{"formula": "ordered Ga0.75Al0.25N", "sg": "Cm", "case": "Vac_{Ga}, 2a site, fractional coordinates 0.25, 0, 0.58, growth limit where the defect forms most readily", "xc": "r2SCAN with HSE06 band edges", "ΔEf(q = +3) with the Fermi energy at the VBM [eV]": 5.18, "ΔEf(q = +2) with the Fermi energy at the VBM [eV]": 6.09, "ΔEf(q = 0) with the Fermi energy at the VBM [eV]": 7.10, "ΔEf(q = -1) with the Fermi energy at the VBM [eV]": 8.70, "ΔEf(q = -2) with the Fermi energy at the VBM [eV]": 10.77, "ΔEf(q = -3) with the Fermi energy at the VBM [eV]": 13.55}
{"formula": "tetragonal HfO2", "case": "Vac_{O}, in the growth regime where the defect forms most readily", "xc": "r2SCAN with HSE06 band edges", "remark": "further charges may be stable", "ΔEf(q = +2) with the Fermi energy at the VBM [eV]": -8.35, "ΔEf(q = +1) with the Fermi energy at the VBM [eV]": -3.62, "ΔEf(q = 0) with the Fermi energy at the VBM [eV]": 0.87}
{"formula": "wurtz-kesterite Li2ZnSnSe4", "case": "Zn_{Sn}, in the growth regime where the defect forms most readily", "xc": "r2SCAN with HSE06 band edges", "remark": "further charges may be stable", "ΔEf(q = +2) with the Fermi energy at the VBM [eV]": 1.12, "ΔEf(q = 0) with the Fermi energy at the VBM [eV]": 1.75, "ΔEf(q = -1) with the Fermi energy at the VBM [eV]": 2.59, "ΔEf(q = -2) with the Fermi energy at the VBM [eV]": 4.06}
{"formula": "barytocalcite Ba0.5Ca0.5CO3", "case": "K_{Ba}, in the growth regime where the defect forms most readily", "xc": "r2SCAN with HSE06 band edges", "remark": "further charges may be stable", "ΔEf(q = 0) with the Fermi energy at the VBM [eV]": 0.72, "ΔEf(q = -1) with the Fermi energy at the VBM [eV]": 2.19}
{"formula": "Bi6TeO12", "sg": "R-3", "case": "Vac_{O}, at (0.04, 0.2, 0.39), Wyckoff 18f, defect E_form minimized over allowed chemical potentials", "xc": "r2SCAN+rVV10 with HSE06 band edges", "remark": "further charges may be stable", "ΔEf(q = +2) with the Fermi energy at the VBM [eV]": -2.35, "ΔEf(q = +1) with the Fermi energy at the VBM [eV]": -0.01, "ΔEf(q = 0) with the Fermi energy at the VBM [eV]": 1.77}
{"formula": "ZnBe3Se4", "sg": "P-43m", "case": "Se_{Zn}, in the growth regime where the defect forms most readily", "xc": "r2SCAN with HSE06 band edges", "remark": "further charges may be stable", "ΔEf(q = +2) with the Fermi energy at the VBM [eV]": 0.88, "ΔEf(q = +1) with the Fermi energy at the VBM [eV]": 1.33, "ΔEf(q = 0) with the Fermi energy at the VBM [eV]": 2.38, "ΔEf(q = -1) with the Fermi energy at the VBM [eV]": 4.63, "ΔEf(q = -2) with the Fermi energy at the VBM [eV]": 6.88}
{"formula": "GaAl3N4", "sg": "Pmn21", "case": "N vacancy, site 4b at 0.24 0.66 0.38, in the growth that favours it most", "xc": "r2SCAN with HSE06 band edges", "ΔEf(q = -3) with the Fermi energy at the VBM [eV]": 19.64}
{"formula": "ordered Mg0.5Cd0.5Te", "sg": "P-4m2", "case": "Te_{Cd}, in the growth regime where the defect forms most readily", "xc": "r2SCAN+rVV10 with HSE06 band edges", "remark": "further charges may be stable", "ΔEf(q = +2) with the Fermi energy at the VBM [eV]": 0.69, "ΔEf(q = +1) with the Fermi energy at the VBM [eV]": 0.96, "ΔEf(q = 0) with the Fermi energy at the VBM [eV]": 1.64, "ΔEf(q = -1) with the Fermi energy at the VBM [eV]": 3.30, "ΔEf(q = -2) with the Fermi energy at the VBM [eV]": 4.96}
{"formula": "orthorhombic FeS2", "case": "F_{S}, in the growth regime where the defect forms most readily", "xc": "r2SCAN with HSE06 band edges", "ΔEf(q = +1) with the Fermi energy at the VBM [eV]": 1.27, "ΔEf(q = 0) with the Fermi energy at the VBM [eV]": 2.03, "ΔEf(q = -1) with the Fermi energy at the VBM [eV]": 3.42, "ΔEf(q = -2) with the Fermi energy at the VBM [eV]": 5.67, "ΔEf(q = -3) with the Fermi energy at the VBM [eV]": 8.04}
{"formula": "HgIn4P4S", "sg": "R3m", "case": "Li_{Hg}, in the growth regime where the defect forms most readily", "xc": "r2SCAN+rVV10 with HSE06 band edges", "ΔEf(q = 0) with the Fermi energy at the VBM [eV]": 1.61, "ΔEf(q = -1) with the Fermi energy at the VBM [eV]": 1.64}
{"formula": "Sr3CaO4", "sg": "Cmmm", "case": "interstitial O, in the growth that favours it most", "xc": "r2SCAN with HSE06 band edges", "ΔEf(q = +1) with the Fermi energy at the VBM [eV]": 1.79, "ΔEf(q = 0) with the Fermi energy at the VBM [eV]": 1.63, "ΔEf(q = -1) with the Fermi energy at the VBM [eV]": 4.94, "ΔEf(q = -2) with the Fermi energy at the VBM [eV]": 7.57}
{"formula": "Sc6MoO12", "sg": "R-3", "case": "H_{i}, in the growth regime where the defect forms most readily", "xc": "r2SCAN with HSE06 band edges", "remark": "further charges may be stable", "ΔEf(q = +1) with the Fermi energy at the VBM [eV]": -2.10}
{"formula": "LaPS", "sg": "Pnma", "case": "Vac_{La}, 4c site (0.48, 0.25, 0.85), most favorable growth conditions for this defect", "xc": "r2SCAN with HSE06 band edges", "remark": "further charges may be stable", "ΔEf(q = -1) with the Fermi energy at the VBM [eV]": 2.83, "ΔEf(q = -2) with the Fermi energy at the VBM [eV]": 3.56, "ΔEf(q = -3) with the Fermi energy at the VBM [eV]": 4.51}
{"formula": "Pt2SnS6", "sg": "C2/m", "case": "Pt_{i}, in the growth regime where the defect forms most readily", "xc": "r2SCAN+rVV10 with HSE06 band edges", "ΔEf(q = +1) with the Fermi energy at the VBM [eV]": 0.96, "ΔEf(q = 0) with the Fermi energy at the VBM [eV]": 1.92, "ΔEf(q = -1) with the Fermi energy at the VBM [eV]": 3.95}
{"formula": "Ca3BN3", "sg": "P4/mmm", "case": "Li_{Ca}, Wyckoff position 2h (0.5, 0.5, 0.28), at the chemical potential limit most favourable to the defect", "xc": "r2SCAN with HSE06 band edges", "remark": "further charges may be stable", "ΔEf(q = 0) with the Fermi energy at the VBM [eV]": 1.01, "ΔEf(q = -1) with the Fermi energy at the VBM [eV]": 1.30}
{"formula": "Sn3O4", "sg": "P2_1/c", "case": "Vac_{O}, crystallographic site 4e at (0.23, 0.68, 0.5), synthesis conditions most favoring the defect", "xc": "r2SCAN+rVV10 with HSE06 band edges", "remark": "further charges may be stable", "ΔEf(q = +2) with the Fermi energy at the VBM [eV]": -0.10, "ΔEf(q = +1) with the Fermi energy at the VBM [eV]": 0.65, "ΔEf(q = 0) with the Fermi energy at the VBM [eV]": 1.49, "ΔEf(q = -1) with the Fermi energy at the VBM [eV]": 3.63, "ΔEf(q = -2) with the Fermi energy at the VBM [eV]": 6.25}